okayamalite (Ca₂SiB₂O₇), at 600 K; DFT (r2SCAN); frequency at 50% cumulative lattice thermal conductivity: 105 cm⁻¹; frequency at 90% cumulative lattice thermal conductivity: 329 cm⁻¹
In₃Na₄AsS₈ (#166); r²SCAN shifted to the HSE06 gap; refractive index n (λ → ∞): 2.57; electronic part of the relative permittivity (ε_el): 6.62; refractive index n (λ = 589 nm): 2.80; long-wavelength Δn: 0.176; birefringence (λ = 589 nm): 0.264; optical absorption edge at 1 μm⁻¹ (direct transitions only): 2.76 eV
Ga4SiGeTe2 (I-4); DFT (r2SCAN); heat of formation: -0.22 eV per atom
barium cobalt tungsten oxide (BaCoWO₆) (#5); r²SCAN+U; hole effective mass m_h* at 16° from [100]: 3.2 m0; hole effective mass at 16° from the normal to the ab plane: 7.3 m0; hole effective mass along [010]: 7.6 m0
ZrCoPdZn intermetallic (#216); DFT (r2SCAN); imaginary part of the interband dielectric function at 3 eV: 13; imaginary part of the interband dielectric function at 5 eV: 10
indium gallium zinc oxide (InGaZnO₄) (#10), Li–F complex (Li_Zn–Fᵢ), an ordered alloy; PBE0 (remark: Li_Zn–F_i(0) can rearrange into a lower defect; Li_Zn–F_i can rearrange into a lower defect); (+/0) CTL above the VBM: 0.63 eV; (0/-) CTL above the VBM: 1.33 eV
rubidium silver gadolinium chloride (Rb₂AgGdCl₆) (#225); r²SCAN+rVV10; absolute difference between majority- and minority-spin VBM energies: 0.05 eV; energy of the other spin channel's band edge above the conduction band minimum: 0.92 eV
potassium platinum bromide (K₂PtBr₆) (#12); r²SCAN+rVV10; conduction-band effective mass: 0.60 m0
wurtzite-derived MgGeN₂, Ge on the N site, site 4a at 0.1 0.14 0.41; DD-RSH-CAM (remark: further charges may be stable); (3+/2+) CTL below the CBM: 3.43 eV; (2+/+) CTL above the VBM: 1.44 eV; (2+/+) CTL below the CBM: 3.41 eV; (+/0) CTL above the VBM: 1.90 eV; (+/0) CTL below the CBM: 2.96 eV; (0/-) CTL above the VBM: 3.30 eV
Cu₄NiAl₅ intermetallic (#123); hybrid DFT (HSE06); B_0: 129 GPa
ordered Hf₀.₅Ti₀.₅Zn₂ (#47); DFT (r2SCAN); V_zz at the Hf nucleus: -31.4 ×10²¹ V/m²; EFG asymmetry (Hf): 0.03; Hf NQCC (absolute value): 2558 MHz; position of the highest-frequency peak in the hafnium NQR spectrum: 548 MHz; V_zz at the Ti nucleus: -5.76 ×10²¹ V/m²; EFG asymmetry (Ti): 0.05
strontium aluminum oxide (Sr₃Al₂O₆) (#139); AMSET without the carriers' screening of phonons (r²SCAN's bands fitted to HSE06's, with spin-orbit coupling); relative contribution of polar optical phonons to electron scattering in the pure crystal at 900 K: 100 %; thermoelectric power factor (PF) anisotropy ratio, best/worst axis, with electron doping optimised for the best axis (AMSET, T = 900 K): 1000; peak n-type thermoelectric power factor S²σ at 900 K along the most favorable axis, from AMSET: 3.8 μW/(cm K²); electron conductivity σ_n at 900 K (10¹⁹ electrons/cm³, AMSET): 4 S/cm; μ_e (n = 10¹⁹ cm⁻³, 900 K, AMSET): 3 cm²/(V s)